Calculated properties

Crystal & Method & Remark & Result \\
\hline
a-Si34Ge33Se33 & r2SCAN+rVV10 & a learned potential made the glass; this method failed its lab check; its conductivities tend to be low & κAF(100 K) 0.199 W/(m K); κAF(150 K) 0.221 W/(m K); κAF(200 K) 0.232 W/(m K); κAF(250 K) 0.238 W/(m K); κAF(400 K) 0.244 W/(m K); κAF(500 K) 0.246 W/(m K) \\
an amorphous solid of 66.8% SiO2, 33.2% Li2O by moles & r2SCAN+rVV10 & a learned potential made the glass; this method failed its lab check; its conductivities tend to be low & κAF(600 K) 1.28 W/(m K) \\
a-As39Te28Ge18Se15 & r2SCAN+rVV10 & a learned potential made the glass; this method failed its lab check; its conductivities tend to be low & κAF(100 K) 0.128 W/(m K); κAF(150 K) 0.135 W/(m K); κAF(200 K) 0.138 W/(m K); κAF(250 K) 0.139 W/(m K); κAF(400 K) 0.141 W/(m K); κAF(500 K) 0.141 W/(m K) \\
a-Te74Si26 & r2SCAN+rVV10 & a learned potential made the glass; this method failed its lab check; its conductivities tend to be low & κAF(600 K) 0.119 W/(m K) \\
amorphous Si61Sr20Al19 oxide & r2SCAN+rVV10 & a learned potential made the glass; this method failed its lab check; its conductivities tend to be low & κAF(600 K) 0.917 W/(m K) \\
amorphous BaO-doped ZrO2 (14 mol% BaO) & r2SCAN+rVV10 & a learned potential made the glass; this method failed its lab check; its conductivities tend to be low & κAF(100 K) 0.421 W/(m K); κAF(150 K) 0.590 W/(m K); κAF(200 K) 0.711 W/(m K); κAF(250 K) 0.794 W/(m K); κAF(400 K) 0.922 W/(m K); κAF(500 K) 0.960 W/(m K) \\
an amorphous solid of 5.0% Li2O, 95.0% GeO2 by moles & r2SCAN+rVV10 & a learned potential made the glass; the cells have voids; this method failed its lab check; its conductivities tend to be low & κAF(100 K) 0.358 W/(m K); κAF(150 K) 0.452 W/(m K); κAF(200 K) 0.508 W/(m K); κAF(250 K) 0.546 W/(m K); κAF(400 K) 0.609 W/(m K); κAF(500 K) 0.631 W/(m K) \\
amorphous Ta2O5-doped TiO2 (6.4 mol% Ta2O5) & r2SCAN+rVV10 & a learned potential made the glass; this method failed its lab check; its conductivities tend to be low & κAF(100 K) 0.469 W/(m K); κAF(150 K) 0.697 W/(m K); κAF(200 K) 0.866 W/(m K); κAF(250 K) 0.989 W/(m K); κAF(400 K) 1.19 W/(m K); κAF(500 K) 1.26 W/(m K) \\
a-Se34Ge22Sb22Te22 & r2SCAN+rVV10 & a learned potential made the glass; this method failed its lab check; its conductivities tend to be low & κAF(600 K) 0.157 W/(m K) \\
a-Si0.19C0.5H0.31 (1.668 g/cc) & r2SCAN+rVV10 & a learned potential made the glass; this method failed its lab check; its conductivities tend to be low & κAF(100 K) 0.276 W/(m K); κAF(150 K) 0.391 W/(m K); κAF(200 K) 0.470 W/(m K); κAF(250 K) 0.525 W/(m K); κAF(400 K) 0.613 W/(m K); κAF(500 K) 0.641 W/(m K) \\